BaSr4Te5 (I4/mmm), at 300 K
functional: r2SCAN+rVV10
κ_ph: 7.0 W/(m·K)
monoisotopic lattice thermal conductivity: 7.1 W/(m·K)
lattice thermal conductivity of a polycrystal with 100 nm grains: 4.7 W/(m·K)
lattice thermal diffusivity (D_lat): 6.6 mm²/s
isochoric volumetric heat capacity: 1.06 MJ/(m³ K)
anharmonic phonon linewidth as a percentage of phonon frequency (weighted by heat capacity): 0.96

Yb2Sn2O7 pyrochlore, 600 K
functional: r²SCAN
κ_ph: 2.5 W/(m·K)
monoisotopic lattice thermal conductivity: 2.5 W/(m·K)
lattice thermal conductivity of a polycrystal with 100 nm grains: 1.9 W/(m·K)
lattice thermal diffusivity (D_lat): 0.80 mm²/s
isochoric volumetric heat capacity: 3.09 MJ/(m³ K)
anharmonic phonon linewidth as a percentage of phonon frequency (weighted by heat capacity): 6.9

RhSnSbO6 (P42nm), at 300 K
functional: r²SCAN
lattice thermal conductivity along the a axis: 30 W/(m·K)
κ_lat (b axis): 30 W/(m·K)
LTC along the c-axis: 43 W/(m·K)

Na2SrP4O12 (P4/nbm), at 300 K
functional: r²SCAN
lattice thermal conductivity along the a axis: 2.0 W/(m·K)
κ_lat (b axis): 2.0 W/(m·K)

Rh2(SeO3)3 (P63/m), at 600 K
functional: r²SCAN
κ_ph: 3.3 W/(m·K)
monoisotopic lattice thermal conductivity: 3.3 W/(m·K)
lattice thermal conductivity of a polycrystal with 100 nm grains: 2.3 W/(m·K)
lattice thermal diffusivity (D_lat): 1.2 mm²/s
isochoric volumetric heat capacity: 2.66 MJ/(m³ K)
anharmonic phonon linewidth as a percentage of phonon frequency (weighted by heat capacity): 4.2

nickel gallium oxide NiGaO3 (P-1), 300 K
functional: r2SCAN+U
lattice thermal conductivity along the a axis: 14 W/(m·K)
κ_lat (b axis): 14 W/(m·K)
LTC along the c-axis: 15 W/(m·K)

Cu6WSiS8 (P6_3mc), 600 K
functional: r²SCAN
lattice thermal conductivity along the a axis: 2.6 W/(m·K)
κ_lat (b axis): 2.6 W/(m·K)
LTC along the c-axis: 2.3 W/(m·K)

RhO(OH) (Pmn2_1), 600 K
functional: r²SCAN
lattice thermal conductivity along the a axis: 57 W/(m·K)
κ_lat (b axis): 34 W/(m·K)
LTC along the c-axis: 29 W/(m·K)

CsVF4 (P2/c), at 300 K
functional: r2SCAN+U
κ_ph: 1.4 W/(m·K)
monoisotopic lattice thermal conductivity: 1.4 W/(m·K)
lattice thermal conductivity of a polycrystal with 100 nm grains: 1.4 W/(m·K)
lattice thermal diffusivity (D_lat): 0.67 mm²/s
isochoric volumetric heat capacity: 2.15 MJ/(m³ K)
anharmonic phonon linewidth as a percentage of phonon frequency (weighted by heat capacity): 4.8

manganese gallium chromium selenide Mn2GaCr3Se8 (R-3m), 300 K
functional: r²SCAN
κ_ph: 6.9 W/(m·K)
monoisotopic lattice thermal conductivity: 7.0 W/(m·K)
lattice thermal conductivity of a polycrystal with 100 nm grains: 3.5 W/(m·K)
lattice thermal diffusivity (D_lat): 3.8 mm²/s
isochoric volumetric heat capacity: 1.79 MJ/(m³ K)
anharmonic phonon linewidth as a percentage of phonon frequency (weighted by heat capacity): 0.89

barium hafnium titanium oxide Ba4Hf3TiO12 (Amm2), 600 K
functional: r²SCAN
lattice thermal conductivity along the a axis: 2.6 W/(m·K)
κ_lat (b axis): 3.3 W/(m·K)
LTC along the c-axis: 3.3 W/(m·K)

calcium iron fluoride CaFeF4 (C2/c), 300 K
functional: r2SCAN+U
κ_ph: 2.9 W/(m·K)
monoisotopic lattice thermal conductivity: 2.9 W/(m·K)
lattice thermal conductivity of a polycrystal with 100 nm grains: 2.5 W/(m·K)
lattice thermal diffusivity (D_lat): 1.0 mm²/s
isochoric volumetric heat capacity: 2.81 MJ/(m³ K)
anharmonic phonon linewidth as a percentage of phonon frequency (weighted by heat capacity): 4.6

lithium gold fluoride LiAuF4 (C2/c), 300 K
functional: r²SCAN
lattice thermal conductivity along the a axis: 2.4 W/(m·K)
κ_lat (b axis): 1.2 W/(m·K)
LTC along the c-axis: 2.4 W/(m·K)

Y3CuSiS7 (P6_3), 600 K
functional: r²SCAN
lattice thermal conductivity along the a axis: 1.1 W/(m·K)
κ_lat (b axis): 1.1 W/(m·K)
LTC along the c-axis: 1.4 W/(m·K)

ordered Mg0.25Zn0.75Te (I-42m), 300 K
functional: r2SCAN+rVV10
κ_ph: 13 W/(m·K)
monoisotopic lattice thermal conductivity: 13 W/(m·K)
lattice thermal conductivity of a polycrystal with 100 nm grains: 4.2 W/(m·K)
lattice thermal diffusivity (D_lat): 9.6 mm²/s
isochoric volumetric heat capacity: 1.35 MJ/(m³ K)
anharmonic phonon linewidth as a percentage of phonon frequency (weighted by heat capacity): 1.0

CrIrF6 (R-3), at 600 K
functional: r2SCAN+U
κ_ph: 7.9 W/(m·K)
monoisotopic lattice thermal conductivity: 7.9 W/(m·K)
lattice thermal conductivity of a polycrystal with 100 nm grains: 6.0 W/(m·K)
lattice thermal diffusivity (D_lat): 2.4 mm²/s
isochoric volumetric heat capacity: 3.29 MJ/(m³ K)
anharmonic phonon linewidth as a percentage of phonon frequency (weighted by heat capacity): 4.0

nickel zirconium sulfide NiZr2S4 (Cm), 600 K
functional: r²SCAN
lattice thermal conductivity along the a axis: 3.6 W/(m·K)
κ_lat (b axis): 6.0 W/(m·K)
LTC along the c-axis: 4.8 W/(m·K)

aluminum oxide Al2O3 (C2/m), 300 K
functional: r²SCAN
κ_ph: 29 W/(m·K)
monoisotopic lattice thermal conductivity: 29 W/(m·K)
lattice thermal conductivity of a polycrystal with 100 nm grains: 14 W/(m·K)
lattice thermal diffusivity (D_lat): 10 mm²/s
isochoric volumetric heat capacity: 2.86 MJ/(m³ K)
anharmonic phonon linewidth as a percentage of phonon frequency (weighted by heat capacity): 0.67
experiment: Al2O3 (R-3c): thermal conductivity = 29 W/(m K) (density 3800 kg/m3)

manganese platinum oxide MnPt3O8 (R-3m), 600 K
functional: r2SCAN+rVV10
lattice thermal conductivity along the a axis: 53 W/(m·K)
κ_lat (b axis): 53 W/(m·K)
LTC along the c-axis: 2.4 W/(m·K)

Ba2B2O5 (P2_1/c), 300 K
functional: r²SCAN
κ_ph: 1.6 W/(m·K)
monoisotopic lattice thermal conductivity: 1.6 W/(m·K)
lattice thermal conductivity of a polycrystal with 100 nm grains: 1.2 W/(m·K)
lattice thermal diffusivity (D_lat): 0.87 mm²/s
isochoric volumetric heat capacity: 1.78 MJ/(m³ K)
anharmonic phonon linewidth as a percentage of phonon frequency (weighted by heat capacity): 4.5

Fe3TeO8 (P2), 300 K
functional: r2SCAN+U
κ_ph: 11 W/(m·K)
monoisotopic lattice thermal conductivity: 11 W/(m·K)
lattice thermal conductivity of a polycrystal with 100 nm grains: 6.9 W/(m·K)
lattice thermal diffusivity (D_lat): 3.8 mm²/s
isochoric volumetric heat capacity: 2.97 MJ/(m³ K)
anharmonic phonon linewidth as a percentage of phonon frequency (weighted by heat capacity): 1.3

BiGa3(BO3)4 (R32), at 600 K
functional: r²SCAN
κ_ph: 3.3 W/(m·K)
monoisotopic lattice thermal conductivity: 3.3 W/(m·K)
lattice thermal conductivity of a polycrystal with 100 nm grains: 2.9 W/(m·K)
lattice thermal diffusivity (D_lat): 0.91 mm²/s
isochoric volumetric heat capacity: 3.59 MJ/(m³ K)
anharmonic phonon linewidth as a percentage of phonon frequency (weighted by heat capacity): 3.4

La3AuGeSe7 (P63), at 300 K
functional: r2SCAN+rVV10
lattice thermal conductivity along the a axis: 1.3 W/(m·K)
κ_lat (b axis): 1.3 W/(m·K)
LTC along the c-axis: 1.9 W/(m·K)

La2Si2O7 (P1), 600 K
functional: r²SCAN
lattice thermal conductivity along the a axis: 1.5 W/(m·K)
κ_lat (b axis): 1.3 W/(m·K)
LTC along the c-axis: 1.1 W/(m·K)